Cr4W3V2 in No. 164
functional: r2SCAN
E above hull: 119 meV/atom
crystal binding energy relative to isolated atoms: 5.18 eV/atom
electronic DOS g(E_F): 0.48 per eV per atom
Sommerfeld constant without mass enhancement: 10.17 mJ/(mol K²)
volumetric mass density: 11.78 g/cc
formation energy per atom including spin-orbit coupling: 0.076 eV/atom

AuRu2Y4 in No. 166
functional: r2SCAN
E above hull: 69 meV/atom
crystal binding energy relative to isolated atoms: 5.10 eV/atom
electronic DOS g(E_F): 0.50 per eV per atom
Sommerfeld constant without mass enhancement: 8.26 mJ/(mol K²)
volumetric mass density: 7.79 g/cc
formation energy per atom including spin-orbit coupling: -0.461 eV/atom

IrMnYbGe2 in No. 119
functional: r2SCAN
E above hull: 0.0 meV/atom
crystal binding energy relative to isolated atoms: 4.71 eV/atom
electronic DOS g(E_F): 0.86 per eV per atom
Sommerfeld constant without mass enhancement: 10.20 mJ/(mol K²)
volumetric mass density: 10.74 g/cc
formation energy per atom including spin-orbit coupling: -0.687 eV/atom

Mn2Pd4Cu3 in C2/m
functional: r2SCAN
E above hull: 29 meV/atom
crystal binding energy relative to isolated atoms: 4.13 eV/atom
electronic DOS g(E_F): 0.27 per eV per atom
Sommerfeld constant without mass enhancement: 5.76 mJ/(mol K²)
volumetric mass density: 9.74 g/cc